Simulation summary

According to HSE06, In3AlBi4 intermetallic [Pm, monoclinic] has a volume of the unit cell of 293.4 Å³, a number of formula units Z of 1 and a volume per atom of 36.68 Å³. According to MACE-MPA-0 (machine-learned potential), R-phase bismuth iron oxide (remark: not the ground state) has a volume of the unit cell (hexagonal axes) of 393.9 Å³ and a number of atoms in the cell of 30. At the rev-vdW-DF2 level, ZnInN (zinc indium nitride) [P4/nmm, tetragonal] shows a volume of the unit cell (Z = 2) of 93.72 Å³. At the HSE06 level, PdIn intermetallic [P6_3/mmc, hexagonal] shows a volume of the unit cell of 81.38 Å³ and a number of atoms in the cell of 4.